At the r2SCAN meta-GGA level, Ti₅GaSb₂ in I4/mcm shows a plasma frequency of 2.44 eV, a rms Fermi velocity of 2.50 ×10⁵ m/s, a resistivity times mean free path of 22.6 ×10⁻¹⁶ Ω m², a lowest plasma frequency of 1.73 eV, a highest plasma frequency of 3.44 eV and a resistivity times mean free path along best axis of 12.5 ×10⁻¹⁶ Ω m².

According to r2SCAN meta-GGA, Zr₃TiZn₈ in P3m1 has a plasma frequency of 3.18 eV, a rms Fermi velocity of 3.58 ×10⁵ m/s, a resistivity times mean free path of 19.0 ×10⁻¹⁶ Ω m², a lowest plasma frequency of 3.15 eV, a highest plasma frequency of 3.23 eV and a resistivity times mean free path along best axis of 17.0 ×10⁻¹⁶ Ω m².

At the r2SCAN meta-GGA level, Y₂ZrPt₂ in P4/mbm shows a plasma frequency of 3.07 eV, a rms Fermi velocity of 3.05 ×10⁵ m/s, a resistivity times mean free path of 17.9 ×10⁻¹⁶ Ω m², a lowest plasma frequency of 2.62 eV, a highest plasma frequency of 3.27 eV and a resistivity times mean free path along best axis of 16.2 ×10⁻¹⁶ Ω m².

At the r2SCAN meta-GGA level, Y₅MgZn₆ in Immm shows a plasma frequency of 3.16 eV, a rms Fermi velocity of 3.84 ×10⁵ m/s, a resistivity times mean free path of 20.1 ×10⁻¹⁶ Ω m², a lowest plasma frequency of 3.01 eV, a highest plasma frequency of 3.43 eV and a resistivity times mean free path along best axis of 17.4 ×10⁻¹⁶ Ω m².